rhombohedral ordered InTe₀.₅Se₀.₅ in R3m, no. 160, gap: G0W0, wavelength: 589, thickness: 500 by r2SCAN with spin-orbit coupling, by independent particles and with the shift to G0W0's gap => polarization anisotropy of the absorption onset with spin-orbit coupling 0.64 eV, optical absorption coefficient at 589 nm including spin-orbit coupling 3.51 per μm, solar cell efficiency limit η_max at 500 nm absorber thickness including spin-orbit interaction 27.1 %, ε∞ (IPA+SOC) 8.16